Computed values

According to r2SCAN meta-GGA, Sc₃Hf₂ZrN₆ (C2/m) has a calculated band gap in the presence of spin-orbit coupling of 0.00 eV.

At the HSE06 hybrid DFT level, LaPTe (P2₁/m) shows a calculated band gap in the presence of spin-orbit coupling of 0.00 eV.

At the r2SCAN meta-GGA level, YHg (Pm3̄m) shows a calculated band gap in the presence of spin-orbit coupling of 0.00 eV.

According to r2SCAN+rVV10, UHf3Se8 (C2/m) has a calculated band gap in the presence of spin-orbit coupling of 0.00 eV.

According to r2SCAN meta-GGA, ScHf2Pd4Si4 (Immm) has a calculated band gap in the presence of spin-orbit coupling of 0.00 eV.

At the r2SCAN meta-GGA level, RhIrPt₂ (Pmm2) shows a calculated band gap in the presence of spin-orbit coupling of 0.00 eV.

At the r2SCAN meta-GGA level, Zr₅CuSn₃ (P6₃/mcm) shows a calculated band gap in the presence of spin-orbit coupling of 0.00 eV.

At the r2SCAN meta-GGA level, Li₂UTiS₄ (P2/m) shows a calculated band gap in the presence of spin-orbit coupling of 0.00 eV.